Simulation summary

Sc$_2$PtGa$_3$ [No. 25] by r2SCAN meta-GGA → unscreened plasma energy of free electrons 4.47 eV, least unscreened plasma energy over polarisations 2.77 eV, lowest plasmon 13.70 eV, plasmonic quality −ε1/ε2 at 633 nm 0.03, sunlight absorbed by an opaque piece 41 %, daylight through a 10 nm film 26 %
FePt$_2$ [No. 71] by r2SCAN meta-GGA → unscreened plasma energy of free electrons 6.10 eV, least unscreened plasma energy over polarisations 5.26 eV, plasmonic quality −ε1/ε2 at 633 nm 0.18, sunlight absorbed by an opaque piece 34 %, daylight through a 10 nm film 14 %, width of hyperbolic range 0.00 eV
Y$_4$Pd$_3$Ge [No. 25] by r2SCAN meta-GGA → unscreened plasma energy of free electrons 3.32 eV, least unscreened plasma energy over polarisations 1.88 eV, lowest plasmon 12.62 eV, plasmonic quality −ε1/ε2 at 633 nm 0.22, sunlight absorbed by an opaque piece 45 %, daylight through a 10 nm film 33 %
TbRhGe [Pnma] by r2SCAN meta-GGA → unscreened plasma energy of free electrons 3.08 eV, least unscreened plasma energy over polarisations 2.69 eV, lowest plasmon 16.11 eV, sunlight absorbed by an opaque piece 50 %, daylight through a 10 nm film 29 %, width of hyperbolic range 0.00 eV
Cu4Sn2S5 [R-3m] by r2SCAN meta-GGA → unscreened plasma energy of free electrons 2.57 eV, least unscreened plasma energy over polarisations 1.85 eV, lowest plasmon 17.42 eV, sunlight absorbed by an opaque piece 59 %, daylight through a 10 nm film 35 %, width of hyperbolic range 0.00 eV
SrAg$_5$ [No. 191] by r2SCAN meta-GGA → unscreened plasma energy of free electrons 6.50 eV, least unscreened plasma energy over polarisations 5.47 eV, lowest plasmon 3.41 eV, width of clear window above plasmon 0.00 eV, plasmonic quality −ε1/ε2 at 633 nm 2.3, sunlight absorbed by an opaque piece 21 %
Y$_{12}$Pd$_6$Al [No. 204] by r2SCAN meta-GGA → unscreened plasma energy of free electrons 1.42 eV, lowest plasmon 11.89 eV, plasmonic quality −ε1/ε2 at 633 nm 0.19, sunlight absorbed by an opaque piece 42 %, daylight through a 10 nm film 29 %, mean interband ε2 from 800 to 2500 nm 41
Mg2Ir3Sn [Cmmm] by r2SCAN meta-GGA → unscreened plasma energy of free electrons 5.71 eV, least unscreened plasma energy over polarisations 5.55 eV, lowest plasmon 18.37 eV, plasmonic quality −ε1/ε2 at 633 nm 0.02, sunlight absorbed by an opaque piece 42 %, daylight through a 10 nm film 28 %
HfZr$_2$ [No. 63] by r2SCAN meta-GGA → unscreened plasma energy of free electrons 3.74 eV, least unscreened plasma energy over polarisations 3.56 eV, lowest plasmon 9.54 eV, plasmonic quality −ε1/ε2 at 633 nm 0.02, sunlight absorbed by an opaque piece 39 %, daylight through a 10 nm film 16 %
Zr7Pt3 [P63mc] by r2SCAN meta-GGA → unscreened plasma energy of free electrons 1.43 eV, least unscreened plasma energy over polarisations 1.35 eV, lowest plasmon 14.86 eV, plasmonic quality −ε1/ε2 at 633 nm 0.17, sunlight absorbed by an opaque piece 40 %, daylight through a 10 nm film 24 %
TiPd$_6$Pt [No. 123] by r2SCAN meta-GGA → unscreened plasma energy of free electrons 4.14 eV, least unscreened plasma energy over polarisations 3.90 eV, lowest plasmon 8.30 eV, plasmonic quality −ε1/ε2 at 633 nm 0.42, sunlight absorbed by an opaque piece 31 %, daylight through a 10 nm film 13 %
Sc$_4$HfCu$_5$ [No. 123] by r2SCAN meta-GGA → unscreened plasma energy of free electrons 4.70 eV, least unscreened plasma energy over polarisations 4.20 eV, lowest plasmon 13.32 eV, plasmonic quality −ε1/ε2 at 633 nm 0.29, sunlight absorbed by an opaque piece 42 %, daylight through a 10 nm film 48 %
Pt2Cu3Ga8 [Cmmm] by r2SCAN meta-GGA → unscreened plasma energy of free electrons 6.23 eV, least unscreened plasma energy over polarisations 5.55 eV, lowest plasmon 15.10 eV, plasmonic quality −ε1/ε2 at 633 nm 0.39, sunlight absorbed by an opaque piece 29 %, daylight through a 10 nm film 19 %
Ca$_6$PdPt$_2$ [No. 71] by r2SCAN meta-GGA → unscreened plasma energy of free electrons 2.68 eV, least unscreened plasma energy over polarisations 2.59 eV, lowest plasmon 4.68 eV, width of clear window above plasmon 0.00 eV, plasmonic quality −ε1/ε2 at 633 nm 0.69, sunlight absorbed by an opaque piece 40 %
RhPt2Zn8 [Immm] by r2SCAN meta-GGA → unscreened plasma energy of free electrons 5.65 eV, least unscreened plasma energy over polarisations 4.01 eV, lowest plasmon 13.79 eV, plasmonic quality −ε1/ε2 at 633 nm 0.28, sunlight absorbed by an opaque piece 37 %, daylight through a 10 nm film 30 %
Sc$_4$InC$_2$As [No. 187] by r2SCAN meta-GGA → unscreened plasma energy of free electrons 4.63 eV, least unscreened plasma energy over polarisations 0.14 eV, lowest plasmon 13.14 eV, sunlight absorbed by an opaque piece 47 %, daylight through a 10 nm film 35 %, width of hyperbolic range 0.54 eV
PdPtZnGa [F-43m] by r2SCAN meta-GGA → unscreened plasma energy of free electrons 7.94 eV, lowest plasmon 14.19 eV, plasmonic quality −ε1/ε2 at 633 nm 1.4, sunlight absorbed by an opaque piece 27 %, daylight through a 10 nm film 54 %, mean interband ε2 from 800 to 2500 nm 10
Y$_6$PtAu$_5$ [No. 71] by r2SCAN meta-GGA → unscreened plasma energy of free electrons 4.97 eV, least unscreened plasma energy over polarisations 4.78 eV, lowest plasmon 12.04 eV, plasmonic quality −ε1/ε2 at 633 nm 0.63, sunlight absorbed by an opaque piece 37 %, daylight through a 10 nm film 56 %
Sc$_2$Rh$_4$ZnIn [No. 123] by r2SCAN meta-GGA → unscreened plasma energy of free electrons 4.31 eV, lowest plasmon 13.15 eV, plasmonic quality −ε1/ε2 at 633 nm 0.31, sunlight absorbed by an opaque piece 44 %, daylight through a 10 nm film 34 %, width of hyperbolic range 0.00 eV
Sr$_2$CuZn$_3$Sn$_4$ [No. 115] by r2SCAN meta-GGA → unscreened plasma energy of free electrons 4.28 eV, least unscreened plasma energy over polarisations 2.89 eV, lowest plasmon 12.36 eV, sunlight absorbed by an opaque piece 41 %, daylight through a 10 nm film 20 %, width of hyperbolic range 0.24 eV
Mg8Rh2Ag [Cmmm] by r2SCAN meta-GGA → unscreened plasma energy of free electrons 4.67 eV, least unscreened plasma energy over polarisations 3.95 eV, lowest plasmon 12.14 eV, plasmonic quality −ε1/ε2 at 633 nm 0.41, sunlight absorbed by an opaque piece 33 %, daylight through a 10 nm film 28 %
HfZrBi [No. 107] by r2SCAN meta-GGA → unscreened plasma energy of free electrons 2.80 eV, least unscreened plasma energy over polarisations 2.64 eV, lowest plasmon 7.16 eV, sunlight absorbed by an opaque piece 46 %, daylight through a 10 nm film 17 %, width of hyperbolic range 0.00 eV
VRh$_4$Zn$_3$ [No. 47] by r2SCAN meta-GGA → unscreened plasma energy of free electrons 3.55 eV, least unscreened plasma energy over polarisations 2.79 eV, lowest plasmon 18.73 eV, sunlight absorbed by an opaque piece 39 %, daylight through a 10 nm film 15 %, width of hyperbolic range 0.00 eV
Mn$_2$C [No. 58] by r2SCAN meta-GGA → unscreened plasma energy of free electrons 4.32 eV, least unscreened plasma energy over polarisations 4.05 eV, lowest plasmon 12.35 eV, sunlight absorbed by an opaque piece 49 %, daylight through a 10 nm film 26 %, width of hyperbolic range 0.00 eV
Nb$_5$S$_2$ [No. 15] by r2SCAN meta-GGA → unscreened plasma energy of free electrons 2.99 eV, least unscreened plasma energy over polarisations 2.12 eV, lowest plasmon 21.84 eV, sunlight absorbed by an opaque piece 39 %, daylight through a 10 nm film 16 %, width of hyperbolic range 0.00 eV
VMoNi$_2$ [No. 123] by r2SCAN meta-GGA → unscreened plasma energy of free electrons 5.46 eV, least unscreened plasma energy over polarisations 5.02 eV, lowest plasmon 15.74 eV, plasmonic quality −ε1/ε2 at 633 nm 0.13, sunlight absorbed by an opaque piece 34 %, daylight through a 10 nm film 15 %
ZrPd$_{15}$Sn$_4$ [No. 123] by r2SCAN meta-GGA → unscreened plasma energy of free electrons 2.25 eV, least unscreened plasma energy over polarisations 1.61 eV, plasmonic quality −ε1/ε2 at 633 nm 0.18, sunlight absorbed by an opaque piece 37 %, daylight through a 10 nm film 15 %, width of hyperbolic range 0.00 eV
RhIrAl4 [C2/m] by r2SCAN meta-GGA → unscreened plasma energy of free electrons 4.63 eV, least unscreened plasma energy over polarisations 2.86 eV, lowest plasmon 19.74 eV, sunlight absorbed by an opaque piece 55 %, daylight through a 10 nm film 29 %, width of hyperbolic range 0.42 eV
V$_3$Ru$_5$ [No. 65] by r2SCAN meta-GGA → unscreened plasma energy of free electrons 4.34 eV, least unscreened plasma energy over polarisations 3.78 eV, lowest plasmon 10.99 eV, sunlight absorbed by an opaque piece 32 %, daylight through a 10 nm film 7 %, width of hyperbolic range 0.00 eV
Ca$_3$Rh$_7$B$_2$ [No. 166] by r2SCAN meta-GGA → unscreened plasma energy of free electrons 3.55 eV, least unscreened plasma energy over polarisations 3.08 eV, lowest plasmon 10.15 eV, plasmonic quality −ε1/ε2 at 633 nm 0.75, sunlight absorbed by an opaque piece 32 %, daylight through a 10 nm film 31 %
V$_6$Ge$_2$P [No. 189] by r2SCAN meta-GGA → unscreened plasma energy of free electrons 1.82 eV, least unscreened plasma energy over polarisations 1.51 eV, lowest plasmon 20.55 eV, sunlight absorbed by an opaque piece 43 %, daylight through a 10 nm film 17 %, width of hyperbolic range 0.00 eV
TaNiPd [No. 63] by r2SCAN meta-GGA → unscreened plasma energy of free electrons 4.39 eV, least unscreened plasma energy over polarisations 2.83 eV, lowest plasmon 12.43 eV, sunlight absorbed by an opaque piece 43 %, daylight through a 10 nm film 19 %, width of hyperbolic range 0.00 eV